First-principles data

According to r2SCAN+rVV10 shifted to the HSE06 gap, SrSb2O4 (space group C2/m) has a refractive index at 589 nm (at 6° from a) of 2.01, a refractive index at 589 nm (nearly perpendicular to the ab plane) of 2.05 and a refractive index at 589 nm (along b) of 2.16. At the r2SCAN+rVV10 shifted to the HSE06 gap level, triclinic PuC10O2N2H10Cl4 (space group P-1, triclinic) shows a refractive index at 589 nm (at 54° from a) of 1.69, a refractive index at 589 nm (at 45° from a) of 1.92 and a refractive index at 589 nm (at 33° from c) of 1.99. At the r2SCAN+rVV10 shifted to the HSE06 gap level, hexagonal cesium rubidium sodium arsenide Cs4RbNaAs2 (space group P-6m2, hexagonal) shows a refractive index at 589 nm (across c) of 3.27 and a refractive index at 589 nm (along c) of 2.85. At the r2SCAN shifted to the HSE06 gap level, trigonal Ag2CrS2F (space group P-3m1, trigonal) shows a refractive index at 589 nm (across c) of 4.21 and a refractive index at 589 nm (along c) of 3.31.